LaGa(BO3)2 (R-3, no. 148), temperature: 300
functional: r²SCAN
κL along c at 300 K (r2SCAN-BTE): 3.30 W/(m K)

Ag2PuF6 (Immm)
functional: r²SCAN+U
m(Pu): 3.57 Bohr magnetons

Ca5MgTe6 (C2/m), interstitial Te
functional: r²SCAN+rVV10 with HSE06 band edges
remark: further charges may be stable
N_unpaired (q = +2): 0.00
N_unpaired (q = +1): 1
N_unpaired (q = 0): 0.00
N_unpaired (q = -2): 0.00

Cs3UBr2Cl6 (C2/m)
functional: HSE06
calculated smallest direct gap: 2.04 eV

Sc2Co3Ir (R-3m, no. 166)
functional: r²SCAN
remark: doubtful: a missing or small moment may come from starting with too little spin, or none
atomic volume: 13.9 Å³ per atom

MnZn5 (P-62m, no. 189)
functional: r²SCAN
bulk elastic modulus: 95 GPa

C11H22N2S4 (P21, no. 4)
functional: r²SCAN+rVV10
electron DOS effective mass: 3.4 mₑ
electron effective density of states (Nc) at 300 K: 1.6e+20 cm⁻³
CB1–CB2 separation: 0.02 eV
effective mass of holes: 18 mₑ
mdh*: 13 mₑ
valence band effective density of states Nv at 300 K: 1.1e+21 cm⁻³

SrSn2P2 (R-3m)
functional: r²SCAN+rVV10
electronic density of states N(EF) with SO coupling: 0.03 per eV per atom

Ca3Ir(CN)3(11-20) surface (P63/m, no. 176), top layer N (out of CN), then Ca (out of CaC), N, C (out of CaC), Ca, C (out of CN) and CaN, from the bulk band edges
functional: HSE06
VBM depth below vacuum: 3.49 eV

Mg2NiZn (Imm2, no. 44)
functional: r²SCAN
bare plasma frequency ωpl: 5.56 eV
root-mean-square Fermi velocity: 7.02 ×10⁵ m/s
product of resistivity and mean free path: 11.5 ×10⁻¹⁶ Ω m²
ωp,min: 5.20 eV
largest principal plasma frequency: 5.96 eV
resistivity–mean free path product along the best axis: 10.6 ×10⁻¹⁶ Ω m²

SnSi5 (I-4m2, no. 119), +3% [001] uniaxial strain, lateral dimensions fixed
functional: WC
strain energy Es: 8.152 meV atom⁻¹
uniaxial tensile stress (negative in compression): 3.844 GPa

ScRh3 (Pm-3m, no. 221)
functional: r²SCAN
minimum optical phonon frequency ω_min at the Γ point (imaginary modes negative): 152.3 cm^-1

Ti5Ge3C (P63/mcm)
functional: r²SCAN
superconducting transition temperature for μ* = 0.10: 2.0 K
superconducting transition temperature for μ* = 0.16: 0.54 K

Rb4Ta2S11 (Pca21, no. 29)
functional: r²SCAN+rVV10 shifted to the HSE06 gap
calculated absorption onset relative to the band gap: 0.13 eV
lowest photon energy with direct absorption coefficient α_dir ≥ 10 μm⁻¹: 3.24 eV
direct absorption coefficient at 589 nm: 0.00 per μm
ideal solar cell efficiency for a 0.5 μm thick absorber with direct absorption only: 8.2 %

Ti9SiO20 (Cmmm, no. 65)
functional: r²SCANh
magnetic moment: 0.00 μB per atom

Na2PbHf3O8 (R3m, no. 160)
functional: r²SCAN
atomic volume: 14.9 Å³ per atom

Sc2(TeO3)3 (P63/m, no. 176)
functional: HSE06
calculated energy gap: 5.20 eV

CaMg2Cu2Sn2 (R-3m)
functional: r²SCAN
bare plasma frequency ωpl: 4.07 eV
root-mean-square Fermi velocity: 8.03 ×10⁵ m/s
product of resistivity and mean free path: 24.1 ×10⁻¹⁶ Ω m²
ωp,min: 3.41 eV
largest principal plasma frequency: 4.37 eV
resistivity–mean free path product along the best axis: 21.1 ×10⁻¹⁶ Ω m²

CuTa4S8 (F-43m, no. 216)
functional: r²SCAN
electronic density of states N(EF) with SO coupling: 0.52 per eV per atom
cohesive energy including spin-orbit coupling: 5.50 eV per atom

cubic LuPd(100) on top of orthorhombic divanadium carbide (111)
functional: r²SCAN+rVV10
interfacial work of separation: 3.48 J m⁻²
d_min (film–substrate): 2.34 Å
contact potential difference Φ(LuPd) − Φ(V2C): 0.11 eV

AgNbO4 (P1, no. 1)
functional: r²SCAN
volumetric mass density: 5.72 g/cc
energy above the lowest-energy combination of other phases: 90 meV atom⁻¹
crystal binding energy relative to isolated atoms: 5.10 eV per atom
density of states at the Fermi energy: 0.09 per eV per atom

BaAg4Al6 (P-6m2, no. 187)
functional: r²SCAN
Ba 5d contribution to N(EF) in states per eV per Ba atom: 0.38
Ag 4d contribution to N(EF) in states per eV per Ag atom: 0.039
Al 3p contribution to N(EF) in states per eV per Al atom: 0.25

InSiSe3 (P-31m, no. 162), calculated at 600 K
functional: r²SCAN+rVV10
median heat-carrier speed in the most thermally conductive direction: 2.0 km/s
median phonon scattering time for heat-carrying modes in the direction of best heat conduction: 7.7 ps

InTi2OTe2 (P4/mmm, no. 123)
functional: r²SCAN
rigidity modulus: 21 GPa
Young's modulus: 55 GPa